Computed values

Calculations on tetragonal monostrontium ruthenate (I4/mcm, #140) with GGA-PBEsol yield a unit cell volume of 237.8 Å³ and a number of atoms in the cell of 20. With GGA-PBE, we obtain for PrZn (Pm-3m) a unit cell volume of 51.32 Å³ and a number of formula units Z of 1. With GGA-PBEsol, we obtain for orthorhombic Au3 Cu3 In1 Sn1 (Pmm2, #25) a unit cell volume of 137.6 Å³ and a number of formula units Z of 1. Calculations on MnMoCo2 (P4/mmm) with MACE-MPA-0 (machine-learned potential) yield a unit cell volume (Z = 1) of 47.12 Å³. With GGA-PBE, we obtain for tetragonal In2 Mn4 Ni5 Y1 (P4/mbm, #127) a unit cell volume of 358.6 Å³ and a number of atoms in the cell of 24. With vdW-DF-C09, we obtain for SrTaO2 (C2/m) a unit cell volume (Z = 2) of 104.4 Å³ and a volume per atom of 13.06 Å³. Calculations on tetragonal Co2 Ge2 Zr1 (I4/mmm, #139) with PET-OMat-S (machine-learned potential) yield a unit cell volume of 147.3 Å³, a number of formula units Z of 2 and a volume per atom of 14.73 Å³. Calculations on cubic O1 Sc6 Y2 (Fm-3m, #225) with r²SCAN yield a unit cell volume (36 atoms) of 852.8 Å³. With GFN1-xTB (tight binding), we obtain for orthorhombic C1 Ge2 Si3 (Imm2, #44) a unit cell volume of 218.7 Å³ and a number of atoms in the cell of 12. With r²SCAN+rVV10, we obtain for Cs8AuTl6In5 (C2/c) a unit cell volume (Z = 4) of 3416 Å³. Calculations on triclinic As2 O1 S1 Se1 (P1, #1) with rVV10 yield a unit cell volume of 220.1 Å³ and a number of formula units Z of 2. With PET-MAD-S 1.6 (machine-learned potential), we obtain for tetragonal La3 Zn2 (I4/mmm, #139) a unit cell volume (10 atoms) of 286.2 Å³ and a volume per atom of 28.62 Å³.